{"compound": "ScHfRhIr intermetallic", "space_group": "#216", "method": "r2SCAN meta-GGA", "reflectance at a wavelength of 450 nm [%]": 33, "reflectance at a wavelength of 550 nm [%]": 36, "reflectance at a wavelength of 633 nm [%]": 48, "reflectance at a wavelength of 650 nm [%]": 51}
{"compound": "Ca3CuAl3Sn2 intermetallic", "space_group": "#189", "method": "r2SCAN meta-GGA", "reflectance at a wavelength of 450 nm [%]": 54, "reflectance at a wavelength of 550 nm [%]": 57, "reflectance at a wavelength of 633 nm [%]": 58, "reflectance at a wavelength of 650 nm [%]": 59}
{"compound": "Ba2ScMg2Bi4", "space_group": "C2/m", "method": "r²SCAN+rVV10", "reflectance at a wavelength of 450 nm [%]": 44, "reflectance at a wavelength of 550 nm [%]": 40, "reflectance at a wavelength of 633 nm [%]": 38, "reflectance at a wavelength of 650 nm [%]": 39}
{"compound": "Cr", "space_group": "#223", "method": "r2SCAN meta-GGA", "reflectance at a wavelength of 450 nm [%]": 61, "reflectance at a wavelength of 550 nm [%]": 64, "reflectance at a wavelength of 633 nm [%]": 67, "reflectance at a wavelength of 650 nm [%]": 67}
{"compound": "Zr3Ni4Si4", "space_group": "Immm", "method": "r2SCAN meta-GGA", "reflectance at a wavelength of 450 nm [%]": 46, "reflectance at a wavelength of 550 nm [%]": 50, "reflectance at a wavelength of 633 nm [%]": 51, "reflectance at a wavelength of 650 nm [%]": 51}
{"compound": "Y2RuAg intermetallic", "space_group": "#123", "method": "r2SCAN meta-GGA", "reflectance at a wavelength of 450 nm [%]": 44, "reflectance at a wavelength of 550 nm [%]": 49, "reflectance at a wavelength of 633 nm [%]": 52, "reflectance at a wavelength of 650 nm [%]": 53}
{"compound": "SrPt2GaGe", "space_group": "P4/nmm", "method": "r2SCAN meta-GGA", "reflectance at a wavelength of 450 nm [%]": 49, "reflectance at a wavelength of 550 nm [%]": 67, "reflectance at a wavelength of 633 nm [%]": 68, "reflectance at a wavelength of 650 nm [%]": 69}
{"compound": "V2PdPt", "space_group": "P4/mmm", "method": "r2SCAN meta-GGA", "reflectance at a wavelength of 450 nm [%]": 63, "reflectance at a wavelength of 550 nm [%]": 60, "reflectance at a wavelength of 633 nm [%]": 59, "reflectance at a wavelength of 650 nm [%]": 58}
{"compound": "SrZn2GaAl", "space_group": "I4mm", "method": "r2SCAN meta-GGA", "reflectance at a wavelength of 450 nm [%]": 50, "reflectance at a wavelength of 550 nm [%]": 55, "reflectance at a wavelength of 633 nm [%]": 45, "reflectance at a wavelength of 650 nm [%]": 44}
{"compound": "ScAg2In", "space_group": "P63/mmc", "method": "r2SCAN meta-GGA", "reflectance at a wavelength of 450 nm [%]": 48, "reflectance at a wavelength of 550 nm [%]": 51, "reflectance at a wavelength of 633 nm [%]": 50, "reflectance at a wavelength of 650 nm [%]": 50}
{"compound": "ScTiIr2", "space_group": "P4/mmm", "method": "r2SCAN meta-GGA", "reflectance at a wavelength of 450 nm [%]": 47, "reflectance at a wavelength of 550 nm [%]": 46, "reflectance at a wavelength of 633 nm [%]": 50, "reflectance at a wavelength of 650 nm [%]": 50}
{"compound": "Ta6Rh5Pt intermetallic", "space_group": "#71", "method": "r2SCAN meta-GGA", "reflectance at a wavelength of 450 nm [%]": 57, "reflectance at a wavelength of 550 nm [%]": 59, "reflectance at a wavelength of 633 nm [%]": 54, "reflectance at a wavelength of 650 nm [%]": 53}
{"compound": "MgMoB4 (magnesium molybdenum boride)", "space_group": "#71", "method": "r2SCAN meta-GGA", "reflectance at a wavelength of 450 nm [%]": 33, "reflectance at a wavelength of 550 nm [%]": 44, "reflectance at a wavelength of 633 nm [%]": 49, "reflectance at a wavelength of 650 nm [%]": 50}
{"compound": "Fe3Pt2 intermetallic", "space_group": "#123", "method": "r2SCAN meta-GGA", "reflectance at a wavelength of 450 nm [%]": 58, "reflectance at a wavelength of 550 nm [%]": 60, "reflectance at a wavelength of 633 nm [%]": 58, "reflectance at a wavelength of 650 nm [%]": 57}
{"compound": "La2Cu4AgGa3 intermetallic", "space_group": "#115", "method": "r2SCAN meta-GGA", "reflectance at a wavelength of 450 nm [%]": 49, "reflectance at a wavelength of 550 nm [%]": 55, "reflectance at a wavelength of 633 nm [%]": 63, "reflectance at a wavelength of 650 nm [%]": 63}
{"compound": "Hf2Ti3C4", "space_group": "C2/m", "method": "r2SCAN meta-GGA", "reflectance at a wavelength of 450 nm [%]": 44, "reflectance at a wavelength of 550 nm [%]": 43, "reflectance at a wavelength of 633 nm [%]": 46, "reflectance at a wavelength of 650 nm [%]": 47}
{"compound": "Ni2PtIn", "space_group": "I4/mmm", "method": "r2SCAN meta-GGA", "reflectance at a wavelength of 450 nm [%]": 49, "reflectance at a wavelength of 550 nm [%]": 59, "reflectance at a wavelength of 633 nm [%]": 63, "reflectance at a wavelength of 650 nm [%]": 64}
{"compound": "SrAgAu2Al2 intermetallic", "space_group": "#164", "method": "r2SCAN meta-GGA", "reflectance at a wavelength of 450 nm [%]": 50, "reflectance at a wavelength of 550 nm [%]": 62, "reflectance at a wavelength of 633 nm [%]": 68, "reflectance at a wavelength of 650 nm [%]": 69}
{"compound": "Ac2Mg6Si3 (actinium magnesium silicide)", "space_group": "#189", "method": "r2SCAN meta-GGA", "reflectance at a wavelength of 450 nm [%]": 55, "reflectance at a wavelength of 550 nm [%]": 61, "reflectance at a wavelength of 633 nm [%]": 59, "reflectance at a wavelength of 650 nm [%]": 59}
{"compound": "D03 PrMg3", "method": "r2SCAN meta-GGA", "reflectance at a wavelength of 450 nm [%]": 52, "reflectance at a wavelength of 550 nm [%]": 58, "reflectance at a wavelength of 633 nm [%]": 53, "reflectance at a wavelength of 650 nm [%]": 55}
{"compound": "Y3NbPt12", "space_group": "P4/mmm", "method": "r2SCAN meta-GGA", "reflectance at a wavelength of 450 nm [%]": 62, "reflectance at a wavelength of 550 nm [%]": 59, "reflectance at a wavelength of 633 nm [%]": 59, "reflectance at a wavelength of 650 nm [%]": 58}
{"compound": "Cu3GeSe4", "space_group": "#121", "method": "r2SCAN meta-GGA", "reflectance at a wavelength of 450 nm [%]": 24, "reflectance at a wavelength of 550 nm [%]": 22, "reflectance at a wavelength of 633 nm [%]": 25, "reflectance at a wavelength of 650 nm [%]": 26}
{"compound": "Nb2RhZn intermetallic", "space_group": "#123", "method": "r2SCAN meta-GGA", "reflectance at a wavelength of 450 nm [%]": 54, "reflectance at a wavelength of 550 nm [%]": 63, "reflectance at a wavelength of 633 nm [%]": 70, "reflectance at a wavelength of 650 nm [%]": 71}
{"compound": "ZrPt8Al2 intermetallic", "space_group": "#71", "method": "r2SCAN meta-GGA", "reflectance at a wavelength of 450 nm [%]": 55, "reflectance at a wavelength of 550 nm [%]": 57, "reflectance at a wavelength of 633 nm [%]": 59, "reflectance at a wavelength of 650 nm [%]": 59}